{"compound": "Tl6Br5F", "space_group": "C2/m", "method": "r2SCAN+rVV10", "energy above hull [meV/atom]": 52, "cohesive energy [eV/atom]": 2.93, "density [g/cm³]": 7.09, "formation energy with spin-orbit coupling [eV/atom]": -0.974}
{"compound": "NaCeSe4", "space_group": "P4/nbm", "method": "r2SCAN+rVV10", "energy above hull [meV/atom]": 20, "cohesive energy [eV/atom]": 4.01, "density [g/cm³]": 5.28}
{"compound": "SrFeO2I", "space_group": "C2/m", "method": "r2SCAN+U", "energy above hull [meV/atom]": 38, "density [g/cm³]": 4.30, "formation energy with spin-orbit coupling [eV/atom]": -2.060}
{"compound": "Na2NiPuO6", "space_group": "P21/c", "method": "r2SCAN+U", "energy above hull [meV/atom]": 104, "density [g/cm³]": 6.45}
{"compound": "Li4TlBiO6", "space_group": "C2", "method": "r2SCAN", "energy above hull [meV/atom]": 19, "cohesive energy [eV/atom]": 3.83, "density [g/cm³]": 6.83, "formation energy with spin-orbit coupling [eV/atom]": -1.479}
{"compound": "MgFeSnF6", "space_group": "C2", "method": "r2SCAN+U", "energy above hull [meV/atom]": 69, "density [g/cm³]": 4.08, "formation energy with spin-orbit coupling [eV/atom]": -2.862}
{"compound": "Rb3TcO3", "space_group": "Cmcm", "method": "r2SCAN", "energy above hull [meV/atom]": 0.0, "cohesive energy [eV/atom]": 3.94, "density [g/cm³]": 4.13}
{"compound": "C7H7MnN7O", "space_group": "Cc", "method": "r2SCAN+rVV10", "energy above hull [meV/atom]": 319, "cohesive energy [eV/atom]": 4.82, "density [g/cm³]": 1.80}
{"compound": "HgS2O6F2", "space_group": "P-3", "method": "r2SCAN+rVV10", "energy above hull [meV/atom]": 0.0, "cohesive energy [eV/atom]": 3.76, "density [g/cm³]": 4.15, "formation energy with spin-orbit coupling [eV/atom]": -1.416}
{"compound": "NaSbTeS", "space_group": "R3m", "method": "r2SCAN+rVV10", "energy above hull [meV/atom]": 41, "cohesive energy [eV/atom]": 3.01, "density [g/cm³]": 4.75, "formation energy with spin-orbit coupling [eV/atom]": -0.622}
{"compound": "BaAcBS4", "space_group": "P21/m", "method": "r2SCAN", "energy above hull [meV/atom]": 9, "cohesive energy [eV/atom]": 5.22, "density [g/cm³]": 4.92, "formation energy with spin-orbit coupling [eV/atom]": -1.850}
{"compound": "C12H12N2O5S", "space_group": "P-1", "method": "r2SCAN+rVV10", "energy above hull [meV/atom]": 194, "cohesive energy [eV/atom]": 4.97, "density [g/cm³]": 1.66}